First-principles data

With PBEsol+DMFT, we obtain for VZnAl2 (I-4m2) an electronic heat capacity coefficient γ of 7.156 mJ/(mol K²).

With r2SCAN, we obtain for Sr<sub>19</sub>Ba (#123) an energy above hull of 7 meV/atom, a cohesive energy of 1.80 eV/atom, a states at Fermi level of 0.73 per eV per atom, an unenhanced Sommerfeld coefficient of 34.6 mJ/(mol K²) and a density of 2.59 g/cm³.

With r2SCAN, we obtain for Ca12Zn6In (Im-3) an energy above hull of 21 meV/atom, a cohesive energy of 2.13 eV/atom, a states at Fermi level of 0.47 per eV per atom, an unenhanced Sommerfeld coefficient of 21.1 mJ/(mol K²) and a density of 2.86 g/cm³.

Calculations on CuPt<sub>4</sub>Ni<sub>4</sub> (#139) with r2SCAN yield an energy above hull of 79 meV/atom, a cohesive energy of 5.08 eV/atom, a states at Fermi level of 0.94 per eV per atom, an unenhanced Sommerfeld coefficient of 19.89 mJ/(mol K²), a density of 15.22 g/cm³ and a formation energy with spin-orbit coupling of -0.050 eV/atom.

With r2SCAN, harmonic, at constant volume, we obtain for tetragonal LaC2 (I4/mmm) a harmonic heat capacity at 298 K by r2SCAN of 58.5 J/(mol K).

Calculations on ZnAg<sub>5</sub>Mg (#123) with r2SCAN yield an energy above hull of 84 meV/atom, a cohesive energy of 2.51 eV/atom, a states at Fermi level of 0.30 per eV per atom, an unenhanced Sommerfeld coefficient of 4.97 mJ/(mol K²) and a density of 8.34 g/cm³.

Calculations on Zn<sub>3</sub>CuPd<sub>12</sub> (#123) with r2SCAN yield an energy above hull of 35 meV/atom, a cohesive energy of 3.85 eV/atom, a states at Fermi level of 1.00 per eV per atom, an unenhanced Sommerfeld coefficient of 37.8 mJ/(mol K²) and a density of 11.06 g/cm³.

Calculations on Ir<sub>3</sub>Mg<sub>3</sub>Si<sub>8</sub> (#216) with r2SCAN yield an isochoric heat capacity (50 K) of 50 J/(mol K), an isochoric heat capacity (100 K) of 154 J/(mol K), an isochoric heat capacity (200 K) of 266 J/(mol K), an isochoric heat capacity (298 K) of 307 J/(mol K), an isochoric heat capacity (600 K) of 337 J/(mol K) and an isochoric heat capacity (1000 K) of 344 J/(mol K).

Calculations on WV<sub>2</sub>HfN<sub>4</sub> (#25) with PBEsol+DMFT yield an electronic heat capacity coefficient γ of 11.768 mJ/(mol K²).

With r2SCAN+rVV10, we obtain for SnSb3 (R-3m) an energy above hull of 4 meV/atom, a cohesive energy of 2.97 eV/atom, a states at Fermi level of 0.28 per eV per atom, an unenhanced Sommerfeld coefficient of 2.60 mJ/(mol K²), a density of 6.72 g/cm³ and a formation energy with spin-orbit coupling of 0.000 eV/atom.

With PBEsol+DMFT, we obtain for the (110) surface of WVGe<sub>4</sub> (#123) (4.6 Å thick layer) an electronic heat capacity coefficient γ of 22.764 mJ/(mol K²).

With r2SCAN, we obtain for NdAsS (Pnma) an energy above hull of 0.0 meV/atom, a states at Fermi level of 0.005 per eV per atom, an unenhanced Sommerfeld coefficient of 0.033 mJ/(mol K²) and a density of 6.11 g/cm³.

With PET-MAD corrected by optB86b-vdW, by thermodynamic integration, we obtain for AuSe<sub>2</sub> (#13) a melting point of 630 K, a heat of fusion by a potential corrected by DFT of 41.1 kJ/mol and a change of volume on melting by a potential corrected by DFT of 7.4 %.

With r2SCAN, we obtain for Al<sub>3</sub>W<sub>2</sub>Sc<sub>4</sub>C<sub>3</sub> (#15) an energy above hull of 0.0 meV/atom, a cohesive energy of 6.01 eV/atom, a states at Fermi level of 0.40 per eV per atom, an unenhanced Sommerfeld coefficient of 11.3 mJ/(mol K²), a density of 5.96 g/cm³ and a formation energy with spin-orbit coupling of -0.531 eV/atom.

With r2SCAN, we obtain for CoNi7Si8 (P-1) an energy above hull of 2 meV/atom, a cohesive energy of 5.14 eV/atom, a states at Fermi level of 0.24 per eV per atom, an unenhanced Sommerfeld coefficient of 9.0 mJ/(mol K²) and a density of 6.08 g/cm³.

With r2SCAN, we obtain for Cu<sub>2</sub>LaO<sub>4</sub> (#15) a vibrational entropy (50 K) of 8.4 J/(mol K), a vibrational entropy (100 K) of 35.0 J/(mol K), a vibrational entropy (200 K) of 93.8 J/(mol K), a vibrational entropy (298 K) of 144.2 J/(mol K), a vibrational entropy (600 K) of 252.0 J/(mol K) and a vibrational entropy (1000 K) of 337.4 J/(mol K).

With r2SCAN+rVV10, we obtain for AgBa<sub>2</sub>Sb (#38) an energy above hull of 96 meV/atom, a cohesive energy of 3.42 eV/atom, a states at Fermi level of 0.07 per eV per atom, an unenhanced Sommerfeld coefficient of 0.68 mJ/(mol K²), a density of 5.64 g/cm³ and a formation energy with spin-orbit coupling of -0.814 eV/atom.

With r2SCAN, we obtain for ZrNiRuAl (F-43m) an energy above hull of 71 meV/atom, a cohesive energy of 5.70 eV/atom, a states at Fermi level of 0.56 per eV per atom, an unenhanced Sommerfeld coefficient of 5.24 mJ/(mol K²) and a density of 7.77 g/cm³.

Calculations on CrB-type nickel monoboride (NiB) with r2SCAN yield a lowest optical phonon at the zone centre (negative if imaginary) of 200.8 cm⁻¹, a mean linear thermal expansion coefficient at 300 K of 9.055 10⁻⁶/K, a mean Grüneisen parameter at 300 K of 1.896, a heat capacity at constant pressure at 300 K of 37.90 J/(mol K) and an entropy at 298.15 K of 34.48 J/(mol K). Experimentally, it has a heat capacity of 34.63 J/(mol K) (298.15 K) and a standard entropy of 30.13 J/(mol K) (298.15 K).

With r2SCAN, we obtain for RuMoHf<sub>2</sub> (#123) an entropy at 298.15 K of 146.92 J/(mol K).

Calculations on dicobalt germanide (Co<sub>2</sub>Ge) (#62) with r2SCAN yield a vibrational entropy (50 K) of 5.4 J/(mol K), a vibrational entropy (100 K) of 24.0 J/(mol K), a vibrational entropy (200 K) of 60.9 J/(mol K), a vibrational entropy (298 K) of 87.3 J/(mol K), a vibrational entropy (600 K) of 137.4 J/(mol K) and a vibrational entropy (1000 K) of 175.2 J/(mol K).

Calculations on AgPt<sub>7</sub> (#225) with r2SCAN yield an energy above hull of 6 meV/atom, a cohesive energy of 5.34 eV/atom, a states at Fermi level of 1.24 per eV per atom, an unenhanced Sommerfeld coefficient of 23.36 mJ/(mol K²), a density of 19.84 g/cm³ and a formation energy with spin-orbit coupling of -0.011 eV/atom.

With PBEsol+DMFT, we obtain for LaNi2Ge (R-3m) an electronic heat capacity coefficient γ of 7.724 mJ/(mol K²).

With r2SCAN, we obtain for Al<sub>3</sub>PAs<sub>2</sub> (#44) a lowest optical phonon at the zone centre (negative if imaginary) of 104.2 cm⁻¹, a mean linear thermal expansion coefficient at 300 K of 4.001 10⁻⁶/K, a mean Grüneisen parameter at 300 K of 0.603, a heat capacity at constant pressure at 300 K of 129.00 J/(mol K) and an entropy at 298.15 K of 146.28 J/(mol K).